Simulation summary

r2SCAN+U predicts that the copper cobalt gallium fluoride CuCoGaF6 (space group No. 163) has an isochoric molar heat capacity at 50 K of 43.2 J/(mol K), an isochoric molar heat capacity at 100 K of 97.2 J/(mol K), an isochoric molar heat capacity at 200 K of 164.7 J/(mol K), an isochoric molar heat capacity at 298 K of 192.6 J/(mol K), an isochoric molar heat capacity at 600 K of 215.1 J/(mol K) and an isochoric molar heat capacity at 1000 K of 221.4 J/(mol K).
r2SCAN predicts that TaSbO5 (space group No. 15) has an isochoric molar heat capacity at 50 K of 17.5 J/(mol K), an isochoric molar heat capacity at 100 K of 51.1 J/(mol K), an isochoric molar heat capacity at 200 K of 100.1 J/(mol K), an isochoric molar heat capacity at 298 K of 127.4 J/(mol K), an isochoric molar heat capacity at 600 K of 158.2 J/(mol K) and an isochoric molar heat capacity at 1000 K of 168.0 J/(mol K).
r2SCAN+rVV10 predicts that the barium antimonide BaSb (space group No. 189) has an isochoric molar heat capacity at 50 K of 30.6 J/(mol K), an isochoric molar heat capacity at 100 K of 43.4 J/(mol K), an isochoric molar heat capacity at 200 K of 48.2 J/(mol K), an isochoric molar heat capacity at 298 K of 49.0 J/(mol K), an isochoric molar heat capacity at 600 K of 49.6 J/(mol K) and an isochoric molar heat capacity at 1000 K of 49.8 J/(mol K).
r2SCAN gives L10 MnPd an isochoric molar heat capacity at 50 K of 12.6 J/(mol K), an isochoric molar heat capacity at 100 K of 32.2 J/(mol K), an isochoric molar heat capacity at 200 K of 44.2 J/(mol K), an isochoric molar heat capacity at 298 K of 47.2 J/(mol K), an isochoric molar heat capacity at 600 K of 49.2 J/(mol K) and an isochoric molar heat capacity at 1000 K of 49.6 J/(mol K).
r2SCAN predicts that the barium calcium germanide BaCaGe (space group No. 62) has an isochoric molar heat capacity at 50 K of 36.3 J/(mol K), an isochoric molar heat capacity at 100 K of 59.4 J/(mol K), an isochoric molar heat capacity at 200 K of 70.2 J/(mol K), an isochoric molar heat capacity at 298 K of 72.6 J/(mol K), an isochoric molar heat capacity at 600 K of 74.4 J/(mol K) and an isochoric molar heat capacity at 1000 K of 74.7 J/(mol K).
r2SCAN predicts that La3Ni4Ga2 intermetallic (space group No. 12) has an isochoric molar heat capacity at 50 K of 101.7 J/(mol K), an isochoric molar heat capacity at 100 K of 172.8 J/(mol K), an isochoric molar heat capacity at 200 K of 208.8 J/(mol K), an isochoric molar heat capacity at 298 K of 216.9 J/(mol K), an isochoric molar heat capacity at 600 K of 222.3 J/(mol K) and an isochoric molar heat capacity at 1000 K of 224.1 J/(mol K).
r2SCAN predicts that Ba2SrO3 (space group P-3m1) has an isochoric molar heat capacity at 50 K of 43.8 J/(mol K), an isochoric molar heat capacity at 100 K of 91.8 J/(mol K), an isochoric molar heat capacity at 200 K of 127.8 J/(mol K), an isochoric molar heat capacity at 298 K of 138.6 J/(mol K), an isochoric molar heat capacity at 600 K of 147.0 J/(mol K) and an isochoric molar heat capacity at 1000 K of 148.8 J/(mol K).
r2SCAN predicts that the yttrium ruthenium germanide YRu2Ge2 (space group No. 139) has an isochoric molar heat capacity at 50 K of 32.5 J/(mol K), an isochoric molar heat capacity at 100 K of 74.5 J/(mol K), an isochoric molar heat capacity at 200 K of 107.0 J/(mol K), an isochoric molar heat capacity at 298 K of 116.0 J/(mol K), an isochoric molar heat capacity at 600 K of 122.5 J/(mol K) and an isochoric molar heat capacity at 1000 K of 124.0 J/(mol K).
r2SCAN+U gives CuNiAuO4 (space group Imma) an isochoric molar heat capacity at 50 K of 22.4 J/(mol K), an isochoric molar heat capacity at 100 K of 60.2 J/(mol K), an isochoric molar heat capacity at 200 K of 115.5 J/(mol K), an isochoric molar heat capacity at 298 K of 142.1 J/(mol K), an isochoric molar heat capacity at 600 K of 165.2 J/(mol K) and an isochoric molar heat capacity at 1000 K of 170.8 J/(mol K).
r2SCAN+rVV10 predicts that Te2O3F2 (space group No. 2) has an isochoric molar heat capacity at 50 K of 30.8 J/(mol K), an isochoric molar heat capacity at 100 K of 67.9 J/(mol K), an isochoric molar heat capacity at 200 K of 115.5 J/(mol K), an isochoric molar heat capacity at 298 K of 140.0 J/(mol K), an isochoric molar heat capacity at 600 K of 163.8 J/(mol K) and an isochoric molar heat capacity at 1000 K of 170.8 J/(mol K).
r2SCAN+U gives Na3TiCl6 (space group P21/c) an isochoric molar heat capacity at 50 K of 86 J/(mol K), an isochoric molar heat capacity at 100 K of 167 J/(mol K), an isochoric molar heat capacity at 200 K of 221 J/(mol K), an isochoric molar heat capacity at 298 K of 236 J/(mol K), an isochoric molar heat capacity at 600 K of 246 J/(mol K) and an isochoric molar heat capacity at 1000 K of 248 J/(mol K).
r2SCAN predicts that the rubidium beryllium fluoride RbBeF3 (space group No. 19) has an isochoric molar heat capacity at 50 K of 33.5 J/(mol K), an isochoric molar heat capacity at 100 K of 56.5 J/(mol K), an isochoric molar heat capacity at 200 K of 82.5 J/(mol K), an isochoric molar heat capacity at 298 K of 96.5 J/(mol K), an isochoric molar heat capacity at 600 K of 115.0 J/(mol K) and an isochoric molar heat capacity at 1000 K of 121.0 J/(mol K).
r2SCAN gives the lanthanum beryllium scandium sulfide La3BeScS7 (space group No. 173) an isochoric molar heat capacity at 50 K of 68 J/(mol K), an isochoric molar heat capacity at 100 K of 157 J/(mol K), an isochoric molar heat capacity at 200 K of 241 J/(mol K), an isochoric molar heat capacity at 298 K of 269 J/(mol K), an isochoric molar heat capacity at 600 K of 292 J/(mol K) and an isochoric molar heat capacity at 1000 K of 296 J/(mol K).
r2SCAN gives Ag3ZnF6 (space group P21/c) an isochoric molar heat capacity at 50 K of 77 J/(mol K), an isochoric molar heat capacity at 100 K of 147 J/(mol K), an isochoric molar heat capacity at 200 K of 208 J/(mol K), an isochoric molar heat capacity at 298 K of 228 J/(mol K), an isochoric molar heat capacity at 600 K of 244 J/(mol K) and an isochoric molar heat capacity at 1000 K of 247 J/(mol K).
r2SCAN+rVV10 predicts that K4HgP2 (space group R-3m) has an isochoric molar heat capacity at 50 K of 82.6 J/(mol K), an isochoric molar heat capacity at 100 K of 133.0 J/(mol K), an isochoric molar heat capacity at 200 K of 160.3 J/(mol K), an isochoric molar heat capacity at 298 K of 168.0 J/(mol K), an isochoric molar heat capacity at 600 K of 172.9 J/(mol K) and an isochoric molar heat capacity at 1000 K of 173.6 J/(mol K).
r2SCAN predicts that RuSn2 intermetallic (space group No. 140) has an isochoric molar heat capacity at 50 K of 30.6 J/(mol K), an isochoric molar heat capacity at 100 K of 56.7 J/(mol K), an isochoric molar heat capacity at 200 K of 69.3 J/(mol K), an isochoric molar heat capacity at 298 K of 72.3 J/(mol K), an isochoric molar heat capacity at 600 K of 74.1 J/(mol K) and an isochoric molar heat capacity at 1000 K of 74.7 J/(mol K).
r2SCAN gives NiAs-type cobalt monoantimonide (CoSb) (space group No. 194) an isochoric molar heat capacity at 50 K of 13.6 J/(mol K), an isochoric molar heat capacity at 100 K of 32.0 J/(mol K), an isochoric molar heat capacity at 200 K of 44.2 J/(mol K), an isochoric molar heat capacity at 298 K of 47.2 J/(mol K), an isochoric molar heat capacity at 600 K of 49.2 J/(mol K) and an isochoric molar heat capacity at 1000 K of 49.6 J/(mol K). Measurements on it find a heat capacity of 51.2 J/(mol K) (290 to 373 K, mean over 17-100 C).
r2SCAN+rVV10 predicts that the cesium sodium lithium iodide Cs2NaLi2I5 (space group No. 12) has an isochoric molar heat capacity at 50 K of 151 J/(mol K), an isochoric molar heat capacity at 100 K of 198 J/(mol K), an isochoric molar heat capacity at 200 K of 231 J/(mol K), an isochoric molar heat capacity at 298 K of 240 J/(mol K), an isochoric molar heat capacity at 600 K of 247 J/(mol K) and an isochoric molar heat capacity at 1000 K of 249 J/(mol K).
r2SCAN gives cubic Laves phase HfZn2 an isochoric molar heat capacity at 50 K of 25.8 J/(mol K), an isochoric molar heat capacity at 100 K of 53.7 J/(mol K), an isochoric molar heat capacity at 200 K of 68.4 J/(mol K), an isochoric molar heat capacity at 298 K of 71.7 J/(mol K), an isochoric molar heat capacity at 600 K of 74.1 J/(mol K) and an isochoric molar heat capacity at 1000 K of 74.4 J/(mol K).
r2SCAN gives Na2YbGeO4 (space group I-42m) an isochoric molar heat capacity at 50 K of 32.8 J/(mol K), an isochoric molar heat capacity at 100 K of 77.6 J/(mol K), an isochoric molar heat capacity at 200 K of 134.4 J/(mol K), an isochoric molar heat capacity at 298 K of 161.6 J/(mol K), an isochoric molar heat capacity at 600 K of 188.0 J/(mol K) and an isochoric molar heat capacity at 1000 K of 195.2 J/(mol K).
r2SCAN+U predicts that the magnesium manganese tantalum oxide Mg2MnTaO6 (space group No. 1) has an isochoric molar heat capacity at 50 K of 17 J/(mol K), an isochoric molar heat capacity at 100 K of 61 J/(mol K), an isochoric molar heat capacity at 200 K of 142 J/(mol K), an isochoric molar heat capacity at 298 K of 186 J/(mol K), an isochoric molar heat capacity at 600 K of 230 J/(mol K) and an isochoric molar heat capacity at 1000 K of 242 J/(mol K).
r2SCAN+rVV10 predicts that the bismuth tin selenide Bi2Sn2Se5 (space group No. 164) has an isochoric molar heat capacity at 50 K of 125.1 J/(mol K), an isochoric molar heat capacity at 100 K of 189.0 J/(mol K), an isochoric molar heat capacity at 200 K of 214.2 J/(mol K), an isochoric molar heat capacity at 298 K of 219.6 J/(mol K), an isochoric molar heat capacity at 600 K of 223.2 J/(mol K) and an isochoric molar heat capacity at 1000 K of 224.1 J/(mol K).
r2SCAN gives ZrRhSn intermetallic (space group No. 190) an isochoric molar heat capacity at 50 K of 24.6 J/(mol K), an isochoric molar heat capacity at 100 K of 52.5 J/(mol K), an isochoric molar heat capacity at 200 K of 67.8 J/(mol K), an isochoric molar heat capacity at 298 K of 71.7 J/(mol K), an isochoric molar heat capacity at 600 K of 74.1 J/(mol K) and an isochoric molar heat capacity at 1000 K of 74.4 J/(mol K).
r2SCAN predicts that YNiGe3 (space group Cmmm) has an isochoric molar heat capacity at 50 K of 36.0 J/(mol K), an isochoric molar heat capacity at 100 K of 78.5 J/(mol K), an isochoric molar heat capacity at 200 K of 109.0 J/(mol K), an isochoric molar heat capacity at 298 K of 117.0 J/(mol K), an isochoric molar heat capacity at 600 K of 122.5 J/(mol K) and an isochoric molar heat capacity at 1000 K of 124.0 J/(mol K).
r2SCAN+rVV10 gives Sc3SbTe2 (space group Immm) an isochoric molar heat capacity at 50 K of 55.8 J/(mol K), an isochoric molar heat capacity at 100 K of 106.8 J/(mol K), an isochoric molar heat capacity at 200 K of 136.2 J/(mol K), an isochoric molar heat capacity at 298 K of 143.4 J/(mol K), an isochoric molar heat capacity at 600 K of 148.2 J/(mol K) and an isochoric molar heat capacity at 1000 K of 148.8 J/(mol K).
r2SCAN predicts that the iron aluminum germanide Fe6AlGe (space group No. 123) has an isochoric molar heat capacity at 50 K of 27.2 J/(mol K), an isochoric molar heat capacity at 100 K of 96.8 J/(mol K), an isochoric molar heat capacity at 200 K of 160.8 J/(mol K), an isochoric molar heat capacity at 298 K of 180.8 J/(mol K), an isochoric molar heat capacity at 600 K of 194.4 J/(mol K) and an isochoric molar heat capacity at 1000 K of 197.6 J/(mol K).
r2SCAN gives KAu(NO3)4 (space group No. 14) an isochoric molar heat capacity at 50 K of 104 J/(mol K), an isochoric molar heat capacity at 100 K of 171 J/(mol K), an isochoric molar heat capacity at 200 K of 234 J/(mol K), an isochoric molar heat capacity at 298 K of 281 J/(mol K), an isochoric molar heat capacity at 600 K of 371 J/(mol K) and an isochoric molar heat capacity at 1000 K of 414 J/(mol K).
r2SCAN predicts that LaRhSbO6 (space group No. 149) has an isochoric molar heat capacity at 50 K of 29.7 J/(mol K), an isochoric molar heat capacity at 100 K of 71.1 J/(mol K), an isochoric molar heat capacity at 200 K of 134.1 J/(mol K), an isochoric molar heat capacity at 298 K of 170.1 J/(mol K), an isochoric molar heat capacity at 600 K of 207.9 J/(mol K) and an isochoric molar heat capacity at 1000 K of 217.8 J/(mol K).
r2SCAN+rVV10 gives cinnabar (HgS) (space group P3221) an isochoric molar heat capacity at 50 K of 23.2 J/(mol K), an isochoric molar heat capacity at 100 K of 33.6 J/(mol K), an isochoric molar heat capacity at 200 K of 43.2 J/(mol K), an isochoric molar heat capacity at 298 K of 46.6 J/(mol K), an isochoric molar heat capacity at 600 K of 49.0 J/(mol K) and an isochoric molar heat capacity at 1000 K of 49.6 J/(mol K). Experimentally, it has a heat capacity of 48.8 J/(mol K) (α (cinnabar), 298 K).
r2SCAN gives the zinc niobium fluoride ZnNbF6 (space group No. 149) an isochoric molar heat capacity at 50 K of 36.8 J/(mol K), an isochoric molar heat capacity at 100 K of 88.0 J/(mol K), an isochoric molar heat capacity at 200 K of 144.8 J/(mol K), an isochoric molar heat capacity at 298 K of 169.6 J/(mol K), an isochoric molar heat capacity at 600 K of 190.4 J/(mol K) and an isochoric molar heat capacity at 1000 K of 196.0 J/(mol K).
r2SCAN predicts that titanium silicocarbide (Ti3SiC2) (space group No. 194) has an isochoric molar heat capacity at 50 K of 8.4 J/(mol K), an isochoric molar heat capacity at 100 K of 36.0 J/(mol K), an isochoric molar heat capacity at 200 K of 84.0 J/(mol K), an isochoric molar heat capacity at 298 K of 110.4 J/(mol K), an isochoric molar heat capacity at 600 K of 137.4 J/(mol K) and an isochoric molar heat capacity at 1000 K of 145.2 J/(mol K). When it is measured, the heat capacity is 110 J/(mol K) (ceramic, 298 K).
r2SCAN gives zinc azide (Zn(N3)2) (space group No. 5) an isochoric molar heat capacity at 50 K of 33.6 J/(mol K), an isochoric molar heat capacity at 100 K of 64.4 J/(mol K), an isochoric molar heat capacity at 200 K of 97.3 J/(mol K), an isochoric molar heat capacity at 298 K of 115.5 J/(mol K), an isochoric molar heat capacity at 600 K of 142.8 J/(mol K) and an isochoric molar heat capacity at 1000 K of 158.2 J/(mol K).